1. α-LaS2: r2SCAN frequency of the most intense Raman mode 421 cm-1, area percentage of the strongest Raman peak 47, scattering efficiency of the most intense Raman band 9200 ×10⁻⁹ per cm per sr, total Raman scattering efficiency S 19000 ×10⁻⁹ per cm per sr, mean ε_∞ 7.59
2. ZnSe/MgS1−xSex (x = 0.0625) heterojunction, coherently strained to (110)-oriented Hg0.0625Mg0.9375S: HSE06 + SOC conduction band lineup (MgS0.9375Se0.0625 measured from ZnSe) 0.577 eV, valence band lineup (ZnSe measured from MgS0.9375Se0.0625) 1.462 eV, calculated bandgap of ZnSe 2.298 eV, calculated bandgap of MgS0.9375Se0.0625 4.337 eV